{"compound": "UO2", "space_group": "Immm", "method": "r²SCAN", "unit cell volume [Å³]": 81.90, "number of atoms in the cell": 6}
{"compound": "TaNbAsP", "space_group": "Imm2", "method": "r²SCAN", "unit cell volume [Å³]": 133.3, "number of formula units Z": 2}
{"compound": "CuIn₃Sc₄", "space_group": "Im-3m, cubic", "method": "PBE", "cell volume V (16 atoms) [Å³]": 344.2}
{"compound": "C₂Fe₂Ge₂HoMn₂Sm", "space_group": "Cm, monoclinic", "method": "r²SCAN", "volume of the unit cell (Z = 2) [Å³]": 294.6}
{"compound": "Co₂NiTi", "space_group": "P4/mmm, tetragonal", "method": "r²SCAN", "volume of the unit cell (4 atoms) [Å³]": 46.24}
{"compound": "SnWO5", "space_group": "I4mm", "method": "PET-OMAD-S (machine-learned potential)", "unit cell volume (14 atoms) [Å³]": 260.1, "volume per atom [Å³]": 18.58}
{"compound": "rock-salt yttrium monophosphide", "space_group": "Fm-3m, cubic", "method": "MACE-MPA-0 (machine-learned potential)", "volume of the unit cell (Z = 4) [Å³]": 182.2}
{"compound": "AsGaLaZn₂", "space_group": "P4/nmm, tetragonal", "method": "WC", "unit cell volume [Å³]": 196.2, "number of atoms in the cell": 10}
{"compound": "cadmium tin diarsenide", "space_group": "P-4m2, tetragonal", "method": "PET-OMat-S (machine-learned potential)", "volume of the conventional unit cell (4 atoms) [Å³]": 118.3}
{"compound": "Sc2As", "space_group": "Pnma", "method": "r²SCAN", "cell volume V [Å³]": 239.9, "number of atoms in the cell": 12}
{"compound": "MgHfCu4", "space_group": "F-43m", "method": "HSE06", "unit cell volume [Å³]": 349.4, "number of formula units Z": 4}
{"compound": "CuIn₂PSe₂", "space_group": "I-4m2, tetragonal", "method": "SCAN+rVV10", "conventional cell volume (12 atoms) [Å³]": 294.4, "volume per atom [Å³]": 24.54}
{"compound": "CoTa", "space_group": "P6₃/mmc, hexagonal", "method": "EAM (force field)", "cell volume (Z = 6) [Å³]": 172.1}
{"compound": "CoNi₃Pt₄Se₁₆", "space_group": "P1, triclinic", "method": "rVV10", "cell volume [Å³]": 490.0, "number of atoms in the cell": 24}
{"compound": "GdZn₃", "space_group": "Cmcm, orthorhombic", "method": "r²SCAN", "unit cell volume [Å³]": 293.0, "number of atoms in the cell": 16}
{"compound": "MnNiF6", "space_group": "R-3", "method": "r²SCAN", "cell volume V (hexagonal axes, Z = 3) [Å³]": 273.9, "volume per atom [Å³]": 11.41}